compound  space group  theory  remark  result
TaN(100)/1L BiOI junction  -  r2SCAN+rVV10 with HSE06 band edges  this method failed a lab check: a barrier's change between two contacts, against spectra  hole barrier 2.85 eV
orthorhombic V5W3Pd4  Imm2, #44  r2SCAN+SOC  doubtful: it includes the strain energy of another functional's geometry  energy relative to the I4mm order with 50% unlike pairs -86.02 meV/atom
cubic TiVTc2  Fm-3m, #225  DFT-r2SCAN  -  volume 14.1 Å³ per atom
rhombohedral Ni(NO3)2  R-3, #148  r2SCAN+U  -  mean Bader basin volume (Ni) 9.2 Å³; mean Bader basin volume (N) 5.7 Å³; mean Bader basin volume (O) 12.8 Å³